monoclinic AgCl₅Ga (No. 5) by r2SCAN+rVV10 => unit cell volume (14 atoms) 334.7 Å³, volume per atom 23.91 Å³